DFT (r2SCAN) gives La3Ni2Cu2Si4 [Immm] a real part of the dielectric function at 633 nm of 2.7 and an imaginary permittivity ε″ at 633 nm of 12.